Computed values

r²SCAN+rVV10 run on Gd2TeSe2 [Immm] finished: energy separation to the next valence band of the same spin = 0.00 eV
r²SCAN+U and HSE06 run on BiCr(PO4)2 [P-3m1] (remark: has imaginary modes) finished: ion-clamped dielectric constant = 3.66, optical refractive index = 1.91, Δn = 0.004, optical reflectivity at photon energies below E_g = 0.098, α_el = 16.6 Å³ per formula unit, frequency of the highest polar LO mode = 1170 1/cm